Computed values

| formula | symmetry | method | result |
|---|---|---|---|
| pyrochlore calcium pyrotantalate | - | DFT-r2SCAN | depth of the self-trapped electron's level 0.86 eV; electron self-trapping energy 0.23 eV; self-trapping energy of an electron on a metal or metalloid 0.23 eV |
| Rb3K(TeO3)2 | P-3m1 | DFT-r2SCAN | depth of the self-trapped electron's level 1.55 eV; electron self-trapping energy 0.55 eV; depth of the level of an electron self-trapped on Te 1.55 eV |
| Ba5Zn2(BO3)4F2 | C2/c | DFT-r2SCAN | depth of the self-trapped electron's level 2.05 eV; electron self-trapping energy 0.25 eV; depth of the level of an electron self-trapped on B 2.05 eV |